## RhF3 (space group R-3c), (01-12) surface, ending in half a plane of F over F and Rh
DFT (r2SCAN) results
outward relaxation of surface F atoms relative to the slab center: -0.10 Å

## monoclinic V$_2$MoSe$_6$ (space group C2/m, monoclinic), two-dimensional (2D) nanosheet, thickness 1 layer
DFT (r2SCAN) results
remark: doubtful: it includes the strain energy of another functional's geometry
formation energy per atom: -0.71 eV per atom

## orthorhombic trigermanium tetranitride (space group Pmn2$_1$, orthorhombic)
DFT (r2SCAN) results
modulus of rigidity: 59 GPa
E: 162 GPa
measured: Ge3N4 (γ, spinel, Fd-3m): shear modulus = 141 GPa (nanoindentation)

## ErPdBi (space group F-43m)
DFT-PBEsol results
remark: doubtful
electronic density of states near the Fermi level (within about 0.4 eV): 1.879 states/eV per atom
near-E$_F$ spin polarization: -82.45 %

## monoclinic La$_2$Fe$_2$Ga$_2$C (space group C2/m, monoclinic)
DFT (r2SCAN) results
Neel temperature: 657 K
magnetic transition temperature from mean-field theory (MFT): 1060 K
paramagnetic Curie temperature θ$_p$: -957 K
magnon bandwidth: 316 meV
maximum spin-wave velocity: 120 km/s
lowest magnon propagation speed: 79 km/s

## orthorhombic InGa$_2$Sn$_4$ (space group Cmmm, orthorhombic)
DFT (r2SCAN) results
remark: metallic, and in good metals electrons carry most of the heat
ratio of bulk to shear moduli (K/G): 4.35
longitudinal elastic wave velocity (v$_l$): 3.02 km/s
v$_t$: 1.27 km/s
Debye velocity: 1.43 km/s
Debye characteristic temperature: 145 K
κ$_L$,min: 0.36 W m⁻¹ K⁻¹

## tetragonal NiRhPtAl (space group I$\bar{4}$m2, tetragonal)
DFT (r2SCAN) results
local magnetic moment on Ni: 1.00 μB
local magnetic moment on Rh: 0.40 μB
local magnetic moment on Pt: 0.17 μB

## ZnV2Ga4 (space group I4/mmm)
AM05 results
formation energy per atom: -0.07 eV per atom

## orthorhombic ordered Zr$_2$Si$_{0.5}$Ge$_{0.5}$ (space group Imma, orthorhombic)
PET-OMat-S (machine-learned potential) results
frequency of the lowest Γ-point optical mode (negative values denote imaginary frequencies): 68.75 cm-1

## trigonal CsFeIrO$_6$ (space group P312, trigonal)
r2SCAN+U results
absolute value of the spin moment μ$_S$ at the Fe site (SOC included): 3.79 μB
absolute value of the spin moment μ$_S$ at the Ir site (SOC included): 0.29 μB

## rhombohedral NdPaO$_4$ (space group R$\bar{3}$m, rhombohedral)
DFT (r2SCAN) results
in-plane (ab) electron effective mass: 2.9 m0
effective mass of electrons along the crystallographic c axis: 4.4 m0

## Fm-3m Au(111) on R-3m Tl2O(0001)
r2SCAN+rVV10 with HSE06 band edges results
remark: this method failed a lab check: a barrier's change between two metals on one substrate
electron barrier height: -0.0982 eV
hole barrier height: 1.06 eV